Computed values

formula & symmetry & system & theory & remark & result \\
\hline
antifluorite rubidium monoxide & - & O vacancy defect (VO) & r²SCAN, against HSE06's band edges & - & E$_{C}$ − E$_{D}$ 0.69 eV; distance of the deepest charge transition level from the closer band edge 0.69 eV \\
Pd$_{3}$Sr$_{5}$ & I4/mcm & - & r2SCAN & - & imaginary dielectric function ε$_{2}$ (interband only) at 3 eV 5.7; imaginary dielectric function ε$_{2}$ (interband only) at 5 eV 2.7 \\
AgFrPaSe$_{3}$ & Cmcm & - & r²SCAN+rVV10 & - & a-axis electron effective mass 3.2 m₀; m$_{e}$*[001] 16 m₀; electron effective mass along b 36 m₀ \\
C$_{2}$GaMn$_{6}$Sn & P4/mmm & - & r2SCAN & - & γ (most stable face and termination) 1.00 J/m2; WF of the most easily formed facet in its most stable termination 4.40 eV \\
monolayer ZrS3 on CoSi2(110) & - & - & r²SCAN+rVV10 with HSE06 band edges & this method failed a lab check: a barrier's change between two contacts, against spectra & E$_{c}$ − E$_{F}$ at the interface 0.157 eV; E$_{F}$ − E$_{v}$ at the interface 1.867 eV \\
beta-SnS & Cmcm & +1.6% uniaxial strain along [010] & rev-vdW-DF2 & - & median energy of optical transitions 2.515 eV; strain energy 0.850 meV/atom; tension-positive uniaxial stress 0.773 GPa \\
Al$_{3}$Ca$_{2}$Pt$_{4}$Zn & P$\bar{4}$m2 & - & r2SCAN & - & magnitude of the Zn quadrupole coupling constant 2.98 MHz; Zn NQR frequency ν$_{NQR}$ (highest line) 0.895 MHz \\
CdCu$_{4}$Sc & F$\bar{4}$3m & +1.2% biaxial strain in the (110) plane & PBEsol & - & lowest q = 0 optical phonon frequency ν$_{opt}$ (minus sign if imaginary) 108.3 cm⁻¹ \\